DFT results

| Compound | Symmetry | Functional | Calculated band gap [eV] |
|---|---|---|---|
| YAu6In | Pmm2 | hybrid DFT (HSE06) | 0.00 |